Simulation summary

[r²SCAN] HfCu4Al8 (I4/mmm, No. 139): maximum ρλ over the transport axes = 18.1 ×10⁻¹⁶ Ω m²
[r²SCAN] Sc3Zr2 (C2/c, No. 15): maximum ρλ over the transport axes = 24.1 ×10⁻¹⁶ Ω m²
[r²SCAN] HfPd (Cmcm, No. 63): maximum ρλ over the transport axes = 18.7 ×10⁻¹⁶ Ω m²
[r²SCAN] TiFe5Al4 (P4/mmm): maximum ρλ over the transport axes = 75.4 ×10⁻¹⁶ Ω m²
[r²SCAN] MgAg4Sn (C2/m, No. 12): maximum ρλ over the transport axes = 15.0 ×10⁻¹⁶ Ω m²
[r²SCAN] GdTcRhSi2 (I-4m2): maximum ρλ over the transport axes = 16.8 ×10⁻¹⁶ Ω m², transport spin polarization = 40 %
[r²SCAN] La3Ge3Si2 (Cmcm, No. 63): maximum ρλ over the transport axes = 45.4 ×10⁻¹⁶ Ω m²
[r²SCAN] Fe2Si (Pnma): maximum ρλ over the transport axes = 15.5 ×10⁻¹⁶ Ω m², transport spin polarization = 49 %
[r²SCAN] TiGaAl (Cmcm, No. 63): maximum ρλ over the transport axes = 22.8 ×10⁻¹⁶ Ω m²
[r²SCAN] PdAu8In2 (C2/m, No. 12): maximum ρλ over the transport axes = 13.4 ×10⁻¹⁶ Ω m²
[r²SCAN] Y2Pd3Al (P6_3/mmc, No. 194): maximum ρλ over the transport axes = 23.2 ×10⁻¹⁶ Ω m²
[r²SCAN] Ca2MnAu4Ga3 (P-4m2): maximum ρλ over the transport axes = 43.0 ×10⁻¹⁶ Ω m²
[r2SCAN+rVV10] Cu2SbTe2 (P6_3/mmc, No. 194): maximum ρλ over the transport axes = 19.3 ×10⁻¹⁶ Ω m²
[r²SCAN] AlB2-type hafnium diboride (P6/mmm, No. 191): maximum ρλ over the transport axes = 23.3 ×10⁻¹⁶ Ω m²
[r²SCAN] Y3InAl3 (C2/m, No. 12): maximum ρλ over the transport axes = 36.6 ×10⁻¹⁶ Ω m², transport spin polarization = 34 %
[r²SCAN] Sr2Al7Si (P-4m2, No. 115): maximum ρλ over the transport axes = 137 ×10⁻¹⁶ Ω m²
[r²SCAN] Rh2ZrSi (Cmcm): maximum ρλ over the transport axes = 26.1 ×10⁻¹⁶ Ω m²
[r²SCAN] Y2Rh2ZnAl (Ibam): maximum ρλ over the transport axes = 29.1 ×10⁻¹⁶ Ω m²
[r²SCAN] ordered BaGa0.25Al0.75 (Pmm2, No. 25): maximum ρλ over the transport axes = 57.9 ×10⁻¹⁶ Ω m², transport spin polarization = -26 %
[r2SCAN+rVV10] ZrTi4Te8 (R-3m, No. 166): maximum ρλ over the transport axes = 47.2 ×10⁻¹⁶ Ω m², transport spin polarization = -27 %
[r²SCAN] Ir5Pt (P4/mmm, No. 123): maximum ρλ over the transport axes = 6.01 ×10⁻¹⁶ Ω m²
[r²SCAN] Pd8SnGe2 (C2/m): maximum ρλ over the transport axes = 19.2 ×10⁻¹⁶ Ω m²
[r²SCAN] La2RuIn (Cmcm, No. 63): maximum ρλ over the transport axes = 40.0 ×10⁻¹⁶ Ω m²
[r²SCAN] YPd7Ge2 (I4/mmm, No. 139): maximum ρλ over the transport axes = 21.4 ×10⁻¹⁶ Ω m²
[r²SCAN] NbSe4 (P4/mcc): maximum ρλ over the transport axes = 61.5 ×10⁻¹⁶ Ω m²
[r²SCAN] CaTiPt2Ga2 (P-3m1, No. 164): maximum ρλ over the transport axes = 16.0 ×10⁻¹⁶ Ω m²
[r²SCAN] PtAg5 (Cmmm): maximum ρλ over the transport axes = 13.8 ×10⁻¹⁶ Ω m²
[r2SCAN+rVV10] LaAgBi2 (P4/nmm, No. 129): maximum ρλ over the transport axes = 84.9 ×10⁻¹⁶ Ω m²
[r²SCAN] TiNbAs (Pnma, No. 62): maximum ρλ over the transport axes = 23.4 ×10⁻¹⁶ Ω m²
[r²SCAN] Zr2Au4Zn3 (C2/m, No. 12): maximum ρλ over the transport axes = 23.9 ×10⁻¹⁶ Ω m²
[r²SCAN] PdAu5Zn8 (I-4, No. 82): maximum ρλ over the transport axes = 13.3 ×10⁻¹⁶ Ω m²
[r²SCAN] Sr3Si5 (Fdd2, No. 43): maximum ρλ over the transport axes = 232 ×10⁻¹⁶ Ω m²